Simulation summary

Cd2HgTe3 (Pmn21), (100) surface, 4.6 Å film by r2SCAN+rVV10 → surface electron affinity 3.41 eV
ThRhSb (F-43m), (100) surface, ending in half a plane of Rh over ThSb, from the bulk band edges by r2SCAN+rVV10 → surface electron affinity 3.13 eV
RhSbS (2 1 0) (P2_13, #198), outermost layer 2 Sb, subsurface 2 Rh, from the bulk band edges by hybrid DFT (HSE06) → surface electron affinity 3.98 eV
scheelite LuNbO4 (1 1 2), outermost layer O, subsurface 2 O, from the bulk band edges by hybrid DFT (HSE06) → surface electron affinity 3.21 eV
SrInAsO (10-10) (P6_3mc, #186), outermost layer a half-occupied layer of In2O2, subsurface SrAs, from the bulk band edges by hybrid DFT (HSE06) → surface electron affinity 2.53 eV
ordered AgBr0.5I0.5, 2D sheet, bilayer, 180° twist, I on top of Br by HSE06@PBE (remark: doubtful) → electron affinity 4.49 eV
ordered Rb0.5K0.5Cl (1 1 0) (Fm-3m, #225), film 10.8 angstroms in thickness by OFR2 → surface electron affinity 0.97 eV
CaZrO3 (10-14) (R-3, #148), outermost layer O, subsurface 2 O, from the bulk band edges by hybrid DFT (HSE06) → surface electron affinity 1.06 eV
CuCoF4 (1 1 0) (Cmmm, #65), outermost layer a half-occupied layer of Cu, subsurface F, from the bulk band edges by r2SCAN+U → surface electron affinity 5.95 eV
BaZnS2 (Pnma), (001) surface, ending in S over Ba, from the bulk band edges by r2SCAN+rVV10 → surface electron affinity 3.32 eV
zinc-blende BP (1 0 0), outermost layer a half-occupied layer of P, subsurface B, from the bulk band edges by DFT (r2SCAN) → surface electron affinity 4.54 eV
KZrSe2F (0 1 0) (P2_1/m, #11), film 3.8 angstroms in thickness by DFT-PBEsol → surface electron affinity 4.03 eV
SrY2RhO6 (1 1 -1) (P2_1/c, #14), outermost layer O, subsurface Y2O and O, from the bulk band edges by DFT (r2SCAN) → surface electron affinity 2.86 eV
BiCuSe2 (Pnma), (100) surface, ending in Se over Se and Bi, from the bulk band edges by hybrid DFT (HSE06) → surface electron affinity 3.66 eV
Sb6SeTe8, neutral V_Te center (site 2 of 4) in a sheet, 30-atom supercell by vdW-DF3-opt2 → electron affinity 4.50 eV
vacancy-ordered double perovskite Rb2PdCl6 (3 3 1) (Fm-3m, #225), outermost layer 2 Cl, subsurface RbCl, from the bulk band edges by r2SCAN+rVV10 → surface electron affinity 6.10 eV
RbCrI3 (1 0 0) (C2/c, #15), outermost layer I, subsurface Rb, from the bulk band edges by hybrid DFT (HSE06) → surface electron affinity 2.99 eV
AlCl3 (R-3, #148), 2D sheet, 4L by rev-vdW-DF2 → surface electron affinity 2.55 eV
Zn2HfO4 (2 0 -1) (C2/m, #12), outermost layer O, subsurface Zn, from the bulk band edges by hybrid DFT (HSE06) → surface electron affinity 3.64 eV
AgSb2F12 (P-1), (101) surface, ending in 2 F over F, from the bulk band edges by r2SCAN+rVV10 → surface electron affinity 8.74 eV
B20 RuGe (1 1 1) (P2_13, #198), outermost layer Ge, subsurface 3 Ru, from the bulk band edges by hybrid DFT (HSE06) → surface electron affinity 4.36 eV
ordered Sn0.125Ge0.875Te (01-15) (R3m, #160), outermost layer 4 Ge, subsurface 4 Te, from the bulk band edges by hybrid DFT (HSE06) → surface electron affinity 3.83 eV
CaBPO5 (10-10) (P3_121, #152), outermost layer O (out of CaO), subsurface O, P, Ca (out of CaO) and O, from the bulk band edges by DFT (r2SCAN) → surface electron affinity 1.05 eV
RaPo3 (1 0 0) (P4/mbm, #127), film 12.3 angstroms in thickness by DFT (r2SCAN) → surface electron affinity 3.95 eV
Ba4SrF10 (I4/m), (120) surface, ending in Ba4SrF10 over Ba4SrF10, from the bulk band edges by DFT (r2SCAN) → surface electron affinity -0.21 eV
ordered GeSe0.75S0.25 (1 1 0) (Pmn2_1, #31), outermost layer Se, subsurface Ge, from the bulk band edges by DFT (r2SCAN) → surface electron affinity 3.82 eV
SrGa2S4 (0 0 1) (Fddd, #70), outermost layer a half-occupied layer of Sr, subsurface S, from the bulk band edges by DFT (r2SCAN) → surface electron affinity 1.35 eV
CaLaCuTe3 (P21/m), (010) surface, 8.6 Å film by HSE03 → surface electron affinity 3.21 eV
Cu3TaTe3Se (10-11) (R3m, #160), outermost layer a half-occupied layer of Cu, subsurface 2 Te, from the bulk band edges by hybrid DFT (HSE06) → surface electron affinity 2.87 eV
Sb2SeS2, 2D sheet by HSE06@PBE → electron affinity 4.01 eV
Po2Bi2S (R-3m), sheet, 2 layers by r2SCAN+D3(BJ) → surface electron affinity 4.33 eV
ZnAl2SeS3 (0 0 1) (P1, #1), outermost layer a half-occupied layer of Al, subsurface 2 S, from the bulk band edges by hybrid DFT (HSE06) → surface electron affinity 3.55 eV